DFT results

At the r2SCAN+rVV10 level, Au1 Cl8 H2 Tl1 [P-1] shows an elastic stiffness C44 of 8.9 GPa, an elastic stiffness C55 of 6.1 GPa, an elastic stiffness C66 of 2.6 GPa, an elastic stiffness C14 of -0.6 GPa, an elastic stiffness C15 of 3.3 GPa and an elastic stiffness C16 of -1.6 GPa.
According to r2SCAN+rVV10, HgGeMoBr6 [P-1] has a volume per atom of 31.1 Å³ per atom.
At the r2SCAN meta-GGA level, CaRhSn2 intermetallic [Cmcm] shows a plasma frequency along the a axis of 4.9 eV, a plasma frequency along the b axis of 3.6 eV and a c-axis plasma frequency of 4.0 eV.
According to HSE06 hybrid DFT, ordered Cd0.4Zn0.6O [Cm] has a lowest optical phonon frequency at Γ (imaginary shown as negative) of 62.94 cm^-1.
According to r2SCAN meta-GGA, YSc4In5 intermetallic [P4/mmm] (remark: metallic, and in good metals electrons carry most of the heat) has a ratio of bulk to shear moduli (K/G) of 2.18, a compressional wave velocity of 4.29 km s⁻¹, a transverse sound velocity of 2.29 km s⁻¹, a mean sound speed of 2.56 km s⁻¹, a Debye temperature θD of 268 K and a κph,min of 0.61 W m⁻¹ K⁻¹.
According to r2SCAN+rVV10, the calcium vanadium oxide CaV2O5 [Pmmn] (remark: not the ground state) has a maximum local spin moment of 0.778 Bohr magnetons.
According to r2SCAN meta-GGA, the chromium nickel sulfide CrNi3S4 [P-43m] has a near-Fermi-level density of states (DOS, window half-width ≈ 0.2 eV) of 1.065 states/eV per atom.
According to r2SCAN+rVV10, K7Fe5S10 [C2/c] has a Fe–S nearest-neighbor distance of 2.24 Å and a K–S nearest-neighbor distance of 3.05 Å.
At the HSE06 hybrid DFT level, CoMn [P4/mmm] (remark: doubtful) shows a volume per atom of 13.8 Å³ per atom.
At the r2SCAN meta-GGA level, a (100)-oriented film of zirconium nickel antimonide Zr2Ni2Sb (thickness t ≈ 10 Å (ordered-cell indices), Au substitution at the outermost Ni sites) shows a work function of 4.17 eV.
At the r2SCAN meta-GGA level, the lanthanum nickel germanide La3Ni2Ge2 [Immm] shows a magnetic moment of 0.00 μB per atom.
At the r2SCAN meta-GGA level, Y4Zr3O12 [P-1] shows an effective mass of electrons (36° from the normal to the a–c plane) of 1.2 m_e, an electron effective mass me* at 41° from c of 1.4 m_e and an electron mass 16° off the a-axis of 6.1 m_e.
At the r2SCAN meta-GGA level, pyrochlore Naples yellow shows a computed band-gap energy of 0.00 eV.
At the r2SCAN+rVV10 level, the palladium vanadium sulfide Pd3V2S8 [P-3m1] shows a ratio of bulk to shear moduli (K/G) of 2.09, a compressional wave velocity of 2.96 km s⁻¹, a transverse sound velocity of 1.60 km s⁻¹, a mean sound speed of 1.79 km s⁻¹, a Debye temperature θD of 189 K and a κph,min of 0.43 W m⁻¹ K⁻¹.
At the SevenNet-l3i5 (machine-learned potential) level, Ni2Ru3 intermetallic [Immm] shows a formation energy from the elements of 0.13 eV per atom.
At the r2SCAN meta-GGA level, NaPtIn5 intermetallic [P4/mmm] shows a bulk resistivity times mean free path along the axis where the product is largest of 14.0 ×10⁻¹⁶ Ω m².
According to r2SCAN+U, Sr2CoPoO6 [P21/c] has a Sr-site Vzz of -4.80 ×10²¹ V/m², a Sr-site field-gradient asymmetry parameter of 0.63, an abs(CQ) for Sr of 35.4 MHz, a highest Sr NQR frequency of 5.70 MHz, a Co-site Vzz of 8.16 ×10²¹ V/m² and a Co-site field-gradient asymmetry parameter of 0.23.
According to r2SCAN+U shifted to the HSE06 gap, the calcium cobalt rhodium oxide Ca3CoRhO6 [P-1] has a principal refractive index at 589 nm (axis inclined 38° to c) of 1.70, a real part of the refractive index at 589 nm with the electric field 38° off the b axis of 2.06 and a principal refractive index at 589 nm (axis inclined 52° to c) of 2.86.
According to r2SCAN+SOC, electrons in RbPrS2 [R-3m] has a Seebeck coefficient S at T = 900 K and doping concentration 1e+18 cm⁻³ of -682 uV/K, a Seebeck coefficient S at T = 900 K and doping concentration 1e+19 cm⁻³ of -484 uV/K, a Seebeck coefficient S at T = 900 K and doping concentration 1e+20 cm⁻³ of -289 uV/K and a Seebeck coefficient S at T = 900 K and doping concentration 1e+21 cm⁻³ of -119 uV/K.
According to r2SCAN+SOC, hole carriers in iridium germanide Ir3Ge7 [Im-3m] (remark: The undoped crystal's own electrons and holes change the coefficient by 10 μV/K or more up to 10²¹ per cm³ at 300 K, up to 10²¹ at 600 K and up to 10²¹ at 900 K, and the second set's often at heavier doping and lower temperature too. Those values hang on the overlap, and on giving electrons and holes the same relaxation time. HSE06 gives these bands no gap) has a Seebeck coefficient S at room temperature and doping concentration 1e+18 cm⁻³ of 38 uV/K, a Seebeck coefficient S at room temperature and doping concentration 1e+19 cm⁻³ of 38 uV/K, a Seebeck coefficient S at room temperature and doping concentration 1e+20 cm⁻³ of 38 uV/K and a Seebeck coefficient S at room temperature and doping concentration 1e+21 cm⁻³ of 23 uV/K.
According to r2SCAN meta-GGA, larnite (C2S) has a phonon cutoff frequency of 1059 cm^-1, a frequency of the uppermost LO branch as q → 0 of 1059 cm^-1, a mean vibrational frequency of 406 cm^-1, a first-moment Debye temperature of 779 K, a largest gap in the phonon spectrum of 281 cm^-1 and a zero-point vibrational energy of 75.5 meV atom⁻¹.
At the r2SCAN+rVV10 with HSE06 band edges level, the TaON(11-1) [P21/c]/AgI(100) [F-43m] heterointerface shows a barrier height for holes going from the film to the substrate of -1.57 eV and a barrier height for electrons going from the substrate to the film of -0.77 eV.
At the DFT-LDA level, cubic perovskite cesium trichlorostannate shows a bulk modulus B of 31 GPa.
According to DFT (PBEsol), ScTiCo2 intermetallic [P4/mmm] has a magnetic moment of 0.23 μB per atom.
According to r2SCAN+rVV10 shifted to the HSE06 gap, the cesium magnesium neptunium telluride CsMgNpTe3 [Cmcm] has an index of refraction along a at a wavelength of 589 nm of 3.33, an index of refraction along b at a wavelength of 589 nm of 2.44 and a RI at 589 nm (along c) of 2.67.
According to r2SCAN+rVV10, amorphous As7Se60S33 (remark: a learned potential made the glass; this method failed its lab check; its conductivities tend to be low) has a 100 K thermal conductivity by the Allen-Feldman (AF) method of 0.113 W m⁻¹ K⁻¹, a 150 K thermal conductivity by the Allen-Feldman (AF) method of 0.118 W m⁻¹ K⁻¹, a 200 K thermal conductivity by the Allen-Feldman (AF) method of 0.120 W m⁻¹ K⁻¹, a 250 K thermal conductivity by the Allen-Feldman (AF) method of 0.121 W m⁻¹ K⁻¹, a 400 K thermal conductivity by the Allen-Feldman (AF) method of 0.122 W m⁻¹ K⁻¹ and a 500 K thermal conductivity by the Allen-Feldman (AF) method of 0.122 W m⁻¹ K⁻¹.
At the r2SCAN meta-GGA level, CaCu4Au8 intermetallic [I4/mmm] shows a real part of the dielectric constant at a wavelength of 633 nm of -12 and an imaginary part of the dielectric function at 633 nm of 9.5.
At the r2SCAN meta-GGA level, V7Cr intermetallic [I4/mmm] shows a 3d-projected local density of states at the Fermi level per eV per vanadium atom of 1.33 and a 3d-projected local density of states at the Fermi level per eV per chromium atom of 1.14.
According to HSE06+SOC, electron transport in Ag1 In3 Sb2 Te2 [P-4m2] has a Seebeck coefficient S at T = 600 K and doping concentration 1e+18 cm⁻³ of -185 uV/K and a Seebeck coefficient S at T = 600 K and doping concentration 1e+19 cm⁻³ of -85 uV/K.
According to r2SCAN+rVV10, HgZnTe2 [Pmn21] has an elastic stiffness C44 of 14.7 GPa, an elastic stiffness C55 of 14.4 GPa and an elastic stiffness C66 of 16.4 GPa.
At the SOGGA level, TiNiPt2Ga2 [Amm2] (remark: doubtful: it includes the strain energy of another functional's geometry) shows a formation energy from the elements of -0.61 eV per atom.
At the r2SCAN meta-GGA level, Ba1 F22 Ru2 Xe5 [Fmmm] shows a % change in a per 1% change in cell volume of 0.51, a percent change in lattice parameter b per 1% change in volume of 0.30 and a Δc/c (%) per 1% ΔV/V of 0.19.